DFT results

At the r2SCAN level, Ga3Ir2Y2 [C2/m] shows an elastic tensor component C11 of 150 GPa, an elastic tensor component C12 of 104 GPa, an elastic tensor component C13 of 68.4 GPa, an elastic tensor component C22 of 217 GPa, an elastic tensor component C23 of 111 GPa and an elastic tensor component C33 of 183 GPa.
At the r2SCAN+U level, CoZn2TeO6 [C2/c] shows an elastic tensor component C11 of 216 GPa, an elastic tensor component C12 of 103 GPa, an elastic tensor component C13 of 107 GPa, an elastic tensor component C22 of 259 GPa, an elastic tensor component C23 of 116 GPa and an elastic tensor component C33 of 270 GPa.
According to r2SCAN, IrCa3SrO6 [C2] has an elastic tensor component C11 of 216 GPa, an elastic tensor component C12 of 83.4 GPa, an elastic tensor component C13 of 77.7 GPa, an elastic tensor component C22 of 153 GPa, an elastic tensor component C23 of 84.6 GPa and an elastic tensor component C33 of 200 GPa.
At the r2SCAN level, BiKO2 [C2/c] shows an elastic tensor component C44 of 15.9 GPa, an elastic tensor component C55 of 37.0 GPa, an elastic tensor component C66 of 13.0 GPa, an elastic tensor component C15 of 5.8 GPa, an elastic tensor component C25 of -1.9 GPa and an elastic tensor component C35 of 7.7 GPa.
According to r2SCAN, Zn6Co6La [Immm] has an elastic tensor component C11 of 223 GPa, an elastic tensor component C12 of 55.3 GPa, an elastic tensor component C13 of 85.4 GPa, an elastic tensor component C22 of 229 GPa, an elastic tensor component C23 of 35.9 GPa and an elastic tensor component C33 of 251 GPa.
At the r2SCAN level, Bi6O8S [R-3] shows an elastic tensor component C11 of 57.7 GPa, an elastic tensor component C12 of -6.6 GPa, an elastic tensor component C13 of 3.0 GPa, an elastic tensor component C33 of 47.8 GPa, an elastic tensor component C44 of 15.6 GPa and an elastic tensor component C14 of -3.2 GPa.
According to r2SCAN, In2CoY [Cmcm] has an elastic tensor component C44 of 50.6 GPa, an elastic tensor component C55 of 82.5 GPa and an elastic tensor component C66 of 36.0 GPa.
According to r2SCAN+rVV10, InTe [P-6m2] has an elastic tensor component C11 of 56.6 GPa, an elastic tensor component C12 of 18.8 GPa, an elastic tensor component C13 of 10.8 GPa, an elastic tensor component C33 of 27.8 GPa and an elastic tensor component C44 of 9.3 GPa.
At the r2SCAN level, Cu6AlGe [Pmm2] shows an elastic tensor component C44 of 51.5 GPa, an elastic tensor component C55 of 58.0 GPa and an elastic tensor component C66 of 57.2 GPa.
According to r2SCAN, Sr2V2O7 [C2/m] has an elastic tensor component C11 of 142 GPa, an elastic tensor component C12 of 44.5 GPa, an elastic tensor component C13 of 54.7 GPa, an elastic tensor component C22 of 80.8 GPa, an elastic tensor component C23 of 53.4 GPa and an elastic tensor component C33 of 85.1 GPa.
At the r2SCAN level, D023 Ag3Mg [I4/mmm] shows an elastic tensor component C11 of 110 GPa, an elastic tensor component C12 of 75.1 GPa, an elastic tensor component C13 of 79.0 GPa, an elastic tensor component C33 of 112 GPa, an elastic tensor component C44 of 55.2 GPa and an elastic tensor component C66 of 46.6 GPa.
According to r2SCAN, TiAgLaO4 [P4/nmm] (remark: elastically unstable) has an elastic tensor component C11 of 219 GPa, an elastic tensor component C12 of 81.3 GPa, an elastic tensor component C13 of 108 GPa, an elastic tensor component C33 of 141 GPa, an elastic tensor component C44 of -20.5 GPa and an elastic tensor component C66 of 70.5 GPa.
According to r2SCAN, IrSc2YO8 [Cmmm] has an elastic tensor component C44 of 65.4 GPa, an elastic tensor component C55 of 63.5 GPa and an elastic tensor component C66 of 22.3 GPa.
According to r2SCAN+rVV10, C10H13AgO2S2 [P-1] has an elastic tensor component C11 of 21.4 GPa, an elastic tensor component C12 of 8.0 GPa, an elastic tensor component C13 of 1.1 GPa, an elastic tensor component C22 of 15.6 GPa, an elastic tensor component C23 of 9.3 GPa and an elastic tensor component C33 of 26.6 GPa.
At the r2SCAN level, Al3PdCa3Si2 [P-62m] shows an elastic tensor component C11 of 133 GPa, an elastic tensor component C12 of 37.9 GPa, an elastic tensor component C13 of 45.7 GPa, an elastic tensor component C33 of 148 GPa and an elastic tensor component C44 of 69.8 GPa.
At the r2SCAN level, Al4Y [Imma] shows an elastic tensor component C44 of 52.3 GPa, an elastic tensor component C55 of 49.4 GPa and an elastic tensor component C66 of 68.4 GPa.